We ran r²SCAN on ScBO3 (R32) and found that its cell volume V (hexagonal axes) is 630.0 Å³ and its number of atoms in the cell is 60.

We ran r²SCAN on Zr4NiPd3Sn4 (P-43m) and found that its cell volume V is 250.1 Å³, its number of formula units Z is 1 and its volume per atom is 20.84 Å³.